[DFT (PBEsol)] trigonal ordered In0.75Ga0.25N in P3m1: cell volume = 115.7 Å³, number of atoms in the cell = 8, volume per atom = 14.47 Å³
[r2SCAN meta-GGA] monoclinic Be2SnGeBi2As2 in C2: unit cell volume = 401.2 Å³, number of formula units Z = 2
[r²SCANh] triclinic magnesium wolframate in P-1: volume of the conventional unit cell = 151.7 Å³, number of formula units Z = 2
[vdW-DF] BaCd2Sb2 in P-3m1: volume of the unit cell (5 atoms) = 177.3 Å³